Within r2SCAN meta-GGA, Hf3Mn2Co7 (space group R-3m, rhombohedral) is found to have a states at Fermi level with spin-orbit coupling of 0.77 per eV per atom and a cohesive energy with spin-orbit coupling of 4.96 eV/atom.
elpasolite (dipotassium sodium aluminum hexafluoride) was studied in HSE06 hybrid DFT, where its computed band gap equals 9.51 eV.
Within r²SCAN+rVV10, TeO2 on SnS is found to have a binding energy of 16.50 meV/Å², a spacing of 3.091 Å and an interface dipole of -0.072 eV.
potassium hexafluorophosphate (space group Fm-3m, cubic) was studied in r2SCAN meta-GGA, where its nearest neighbours (P–F) equals 1.62 Å and its nearest neighbours (K–F) equals 2.63 Å.
Within r2SCAN meta-GGA, BaCoUS3 (space group Cmcm) is found to have a formation energy of -1.70 eV/atom.
A neutral Cr-on-Co antisite in CrCo4 (space group C2/m) (30-atom cell) was studied in r2SCAN meta-GGA (remark: doubtful: the cells may be in different spin or electronic states, so their differences needn't come from the stated change), where its density of states within about 0.4 eV of the Fermi level equals 0.941 states/eV per atom, its spin polarisation near the Fermi level equals -44.25 %, its net spin moment of the cell equals 34.45 μB and its largest spin moment on one atom equals 2.635 μB.
Rb2TlCu2Cl6 (space group P-1, triclinic) was studied in HSE06 hybrid DFT, where its computed gap of one spin equals 4.89 eV.
Ba2CaAmO6 (space group P2_1/c, monoclinic) was studied in r2SCAN meta-GGA, where its hole mass (along b) equals 8.0 m_e, its hole mass (at 12° from the normal to the bc plane) equals 9.2 m_e and its hole mass (at 12° from c) equals 28 m_e.
Ba3ZnAl4 (space group Pmmn, orthorhombic) was studied in r2SCAN meta-GGA, where its magnetic moment equals 0.00 μB/atom.
Y2PdAu (space group P4/mmm, tetragonal) was studied in r2SCAN meta-GGA, where its field gradient Vzz (Y) equals 0.09 ×10²¹ V/m², its field gradient's asymmetry (Y) equals 0.00, its field gradient Vzz (Pd) equals -0.11 ×10²¹ V/m² and its field gradient's asymmetry (Pd) equals 0.00.
Within HSE06 hybrid DFT, C substituting for N (C_N) in Ba5Si2N6 (space group P2_12_12_1, orthorhombic) (site 4a at 0.06 0.82 0.39) is found to have a transition level above valence band (+3/+2) of 0.29 eV, a transition level below conduction band (+3/+2) of 2.19 eV, a transition level above valence band (0/-1) of 1.46 eV and a transition level below conduction band (0/-1) of 1.01 eV.
Within r2SCAN meta-GGA, Li2InIO6 (space group R3, rhombohedral) is found to have an energy above hull of 0.0 meV/atom, a cohesive energy of 3.74 eV/atom, a density of 5.50 g/cm³ and a formation energy with spin-orbit coupling of -1.343 eV/atom.
Heusler Au2ZrIn (space group Fm-3m, cubic) was studied in r2SCAN meta-GGA, where its colour CIELAB (L*) equals 81, its colour CIELAB (a*) equals 1, its colour CIELAB (b*) equals 3 and its colour CIELAB (C*) equals 3.
Sc2AuZn2 (space group Cm, monoclinic) was studied in r2SCAN meta-GGA, where its resistivity times mean free path along worst axis equals 33.1 ×10⁻¹⁶ Ω m².
Within GGA-PBEsol, Hf2ZrGeO8 (space group C222, orthorhombic) is found to have a lowest optical phonon at the zone centre (negative if imaginary) of 106.2 cm⁻¹, a mean electronic relative permittivity of 4.331 and a long-wavelength refractive index (mean over directions) of 2.081.
Within HSE06+D3(BJ), Cu2Te (space group Cmcm) (-1% biaxial strain in the (010) plane) is found to have a computed band gap of 0.00 eV. In the lab, unstrained Cu2Te (phase not stated) shows a band gap of 1.04 eV (300 K, indirect).
The (010) surface of Nb6I13F (space group Aea2) (slab: large) was studied in the study of adsorption in HSE06 (starting from r²SCAN+rVV10's structures), where its adsorption energy of CO by HSE06 equals -0.65 eV.
Within r2SCAN meta-GGA, Sc2Ni2Zn (space group Immm, orthorhombic) is found to have an electrons per atom (filled shells, Sc 3d) of 2.0, a band centre from the Fermi level (filled shells, Sc 3d) of -2.03 eV, an electrons per atom (filled shells, Ni 3d) of 8.9, a band centre from the Fermi level (filled shells, Ni 3d) of -2.17 eV, an electrons per atom (filled shells, Zn 3d) of 9.9 and a band centre from the Fermi level (filled shells, Zn 3d) of -7.30 eV.
Mg substituting for Ga (Mg_Ga) in gallium(III) iodate (space group P6_3, hexagonal) was studied in DD-RSH-CAM, where its transition level above valence band (+1/0) equals 1.51 eV, its transition level below conduction band (+1/0) equals 4.78 eV, its transition level above valence band (0/-1) equals 1.85 eV and its transition level below conduction band (0/-1) equals 4.44 eV.
Within r²SCAN+rVV10, PtSn2(111) (Fm-3m)/iridium(111) (Fm-3m) is found to have a work of separation of 2.72 J/m², a shortest distance across of 2.69 Å and a contact potential of -1.34 eV.
Al substituting for Mg (Al_Mg) in ordered MgTe0.5Se0.5 (space group P3m1, trigonal) (site 1b at 1/3 2/3 0.46, in the growth that favours it most) was studied in r²SCAN+rVV10 with HSE06 band edges, where its formation energy with Fermi level at valence band top (charge +1) equals -1.56 eV, its formation energy with Fermi level at valence band top (charge 0) equals 1.04 eV and its formation energy with Fermi level at valence band top (charge -1) equals 4.00 eV.
A missing Ge atom (v_Ge) in layered monoclinic germanium(IV) selenide (site 4e at 0.17 0.15 0.28, in the growth that favours it most) was studied in r²SCAN+rVV10 with HSE06 band edges (remark: further charges may be stable), where its formation energy with Fermi level in mid gap equals 0.89 eV.
spinel magnesium gallium oxide (at 300 K) was studied in r2SCAN meta-GGA, where its cubic forces at classical thermal displacements percent of harmonic equals 14, its four phonon percent of heat carrying phonons scattering equals 3 and its tunnelling percent of conductivity equals 4.
CoPt7 (space group Fm-3m, cubic) was studied in HSE06 hybrid DFT (remark: doubtful), where its volume equals 14.9 Å³/atom.